Computed values

| Compound | Space group | Method | Photon energy at which the direct absorption coefficient reaches 1 μm⁻¹ [eV] | Calculated onset energy in excess of the band gap E_g [eV] | Photon energy at which the direct absorption coefficient reaches 10 μm⁻¹ [eV] | Linear absorption coefficient (direct transitions, 589 nm) [per μm] | Photovoltaic efficiency limit of a 0.5 μm film from direct optical transitions [%] |
|---|---|---|---|---|---|---|---|
| Br1 Li1 Sr1 Te1 | R-3m | r²SCAN+rVV10 shifted to the HSE06 gap | 4.07 | 0.42 | 4.42 | 0.00 | 0.0 |